DFT results

formula  symmetry  theory  bulk modulus [GPa]
rhombohedral ZnGa10O16  R3m  DFT (r2SCAN)  192
orthorhombic ordered Mg0.25Cd0.75O  Pmmm  DFT (r2SCAN)  151
cubic CoGe2  Fm-3m  DFT (r2SCAN)  140
tetragonal LiCuAg2Cl4  I-42m  GFN1-xTB (tight binding)  41
tetragonal RhAuBi4  P4/mmm  r²SCAN+rVV10  86
monoclinic Ta4Nb2C5  C2/m  DFT (r2SCAN)  272
Na5Ga2  R-3m  SevenNet-0 (machine-learned potential)  15
Sb4O5Cl2  P21/c  r²SCAN+rVV10  38
monoclinic UCo3Si2  C2/m  r²SCAN+rVV10  172
tetragonal Sr2MgAg4Sn3  P-4m2  DFT (r2SCAN)  55
tetragonal BaV2P2  I4/mmm  DFT (r2SCAN)  73
monoclinic K3FeO3  C2/m  DFT (r2SCAN)  44
cubic CaZn3Sn4O12  Im-3  DFT (r2SCAN)  195
rhombohedral AgSbTe3  R3m  r²SCAN+D4  57
monoclinic Sr4Mg3Rh2  C2/m  DFT (r2SCAN)  27
orthorhombic Al2Sn2SeS3  Fmm2  MACE-MPA-0 (machine-learned potential)  33
Al7O3N5  R3m  DFT (r2SCAN)  212
tetragonal V3Mn2Fe  P4/mmm  DFT (r2SCAN)  102
monoclinic Na2Li2TiO4  C2/m  DFT (PBEsol)  79
monoclinic LiScU2O4Cl8  C2  r²SCAN+rVV10  17
Na2ZnGeS4  I-4  DFT (r2SCAN)  36
triclinic LiAl(CO3)2·10H2O  P-1  r²SCAN+rVV10  27
rhombohedral La2CoPtO6  R-3  r²SCAN+U  171
monoclinic RbScCr2O8  C2/m  DFT (r2SCAN)  25
tetragonal Zr5Ru3  P4/mmm  DFT (r2SCAN)  155
orthorhombic Sc4S3  Cmmm  PET-OMat-S (machine-learned potential)  84
La2Mg7  R-3m  r²SCAN+rVV10  39
L12 Sc3In  -  DFT (r2SCAN)  66
HgZnSeTe  R3m  PET-OMat-S (machine-learned potential)  41
trigonal ordered ZnGa1.75Al0.25  P-3m1  DFT (r2SCAN)  68
tetragonal Mg2Ir5BeB2  P4/mbm  DFT (r2SCAN)  239
monoclinic C4P2F12  P2_1/c  r²SCAN+rVV10  12